Simulation summary

tetragonal Fe3Pt4Ag (P4/mmm, no. 123) by DFT-r2SCAN -> magnetisation 1.11 T, spin polarisation at Fermi level -52 %
Ti(10-11) on ThOS(001) by r2SCAN+rVV10 (remark: this method failed a lab check: work of separation) -> work of separation 2.56 J/m²
tetragonal MgCdHg2Se4 (I-42m, no. 121), uniaxial [100] strain of +0.8% by GW (G₀W₀@r2SCAN) -> theoretical band gap 1.08 eV
monoclinic YCuSnSe3 (P21/m, no. 11) by DFT-r2SCAN -> rms displacement along one axis at 298 K (Y) 0.111 Å, rms displacement along one axis at 298 K (Cu) 0.148 Å, rms displacement along one axis at 298 K (Se) 0.114 Å
tetragonal Er2Ge2O7 (P41212, no. 92) by DFT-r2SCAN -> bulk over shear modulus 2.35, longitudinal sound speed 5.92 km/s, transverse sound speed 3.09 km/s, mean sound speed 3.45 km/s, Debye temperature 440 K, minimum lattice thermal conductivity 1.2 W/(m K)
monoclinic KHf2Zr4As3Te6 (Cm, no. 8) by DFT-r2SCAN -> net magnetic moment 0.00 μB/atom
rhombohedral ZnAlAsS (R3m, no. 160), Al_{Zn} center, at the chemical potential limit most favorable to the defect by r2SCAN with HSE06 band edges -> formation energy with Fermi level at valence band top (charge +1) -0.81 eV, formation energy with Fermi level at valence band top (charge 0) 1.43 eV, formation energy with Fermi level at valence band top (charge -1) 4.01 eV
non-crystalline Ga0.5Ge0.3W0.2O1.95 by r2SCAN+rVV10 (remark: a learned potential made the glass; this method failed its lab check; its conductivities tend to be low) -> Allen-Feldman thermal conductivity at 300 K 0.572 W/(m K), thermal diffusivity at 300 K 0.276 mm²/s
CsTiI2Cl (Cmcm) by DFT-HSE06 -> theoretical least direct gap 2.73 eV, theoretical band gap with spin-orbit coupling 2.65 eV
Co2MnSi(110) on Mg2GeO4(110) by r2SCAN+rVV10 (remark: this method failed a lab check: work of separation) -> work of separation 1.80 J/m²
hexagonal YbRhSn(11-21) (P-62m, no. 189), top layer 2 Rh, then 2 Yb by DFT-r2SCAN -> work function 3.67 eV
non-crystalline Te0.5Ge0.29Sn0.12Si0.09 by r2SCAN+rVV10 (remark: a learned potential made the glass; this method failed its lab check; its conductivities tend to be low) -> Allen-Feldman thermal conductivity at 300 K 0.154 W/(m K), thermal diffusivity at 300 K 0.122 mm²/s
Pb2Zn2Se3Te (Cm) by DFT-HSE06 -> theoretical smallest direct gap 1.601 eV
rhombohedral MgAl2S4 (R-3m, no. 166), conduction-band electrons by r2SCAN+SOC -> Seebeck coefficient at 600 K (doping 1e+18 per cm³) -668 μV/K, Seebeck coefficient at 600 K (doping 1e+19 per cm³) -470 μV/K, Seebeck coefficient at 600 K (doping 1e+20 per cm³) -278 μV/K, Seebeck coefficient at 600 K (doping 1e+21 per cm³) -108 μV/K
hexagonal LiAgRuH6 (P-6m2, no. 187) by DFT-PBEsol -> lowest optical phonon at the zone centre (negative if imaginary) -380.8 cm⁻¹
monoclinic NaBiMgS3 (P21/m, no. 11) by DFT-r2SCAN -> energy above hull 34 meV/atom, cohesive energy 3.43 eV/atom, density 4.53 g/cm³, formation energy with spin-orbit coupling -1.051 eV/atom
triclinic C5H7N5O6 (P-1, no. 2) by r2SCAN+rVV10 -> mean electron effective mass 1.80 m_e
orthorhombic Eu(SeO3)Br (Pnma, no. 62) by DFT-r2SCAN -> distance to the next valence band of its spin 0.00 eV
rhombohedral PbNi2GeO6 (R3, no. 146) by r2SCAN+U -> electron mass (in the ab plane) 0.30 m_e, electron mass (along c) 0.28 m_e
orthorhombic IrGe(100) (Pnma, no. 62), 8.3 Å thick layer by DFT-HSE06 -> density of states within about 0.2 eV of the Fermi level 0.444 states/eV per atom
tetragonal KLiMgS2 (I-4m2, no. 119) by DFT-r2SCAN -> shear modulus 12.3 GPa, Young's modulus 32.2 GPa, Poisson ratio 0.31, density 2.01 g/cm³, hydrostatic bulk modulus 27.8 GPa, universal anisotropy index 6.3
monoclinic Ga3CrTe6 (P21/m, no. 11) by HSE06+D3 -> largest atomic moment 3.25 μB, magnetisation 0.12 T
tetragonal Gd2NiAl4Si2 (I4/mmm, no. 139) by MACE-MPA-0 (machine-learned potential) -> lowest optical phonon at the zone centre (negative if imaginary) 79.12 cm⁻¹
β-(Al0.75In0.25)2O3–β-(Al0.25Ga0.75)2O3 heterointerface, (001) orientation, at the in-plane lattice constant of β-Ga2O3 by a dielectric-dependent hybrid+SOC (remark: this method failed a lab check: barrier for holes) -> hole barrier from the first layer into the second -0.323 eV